amorphous Zr0.8Ta0.2O2.1/1L WSe2 gate stack / r²SCAN (remark: a learned potential made the glass; this method failed its lab check) / insulator mass density ρ: 5.717 g cm⁻³ / optical permittivity of the dielectric: 4.377
amorphous P0.9B0.1O2.4/4H-SiC gate stack / r²SCAN (remark: a learned potential made the glass) / insulator mass density ρ: 1.824 g cm⁻³ / optical permittivity of the dielectric: 1.927
amorphous Ti0.7La0.3O1.85 on GaN / r²SCAN (remark: a learned potential made the glass) / insulator mass density ρ: 4.50 g cm⁻³ / optical permittivity of the dielectric: 4.58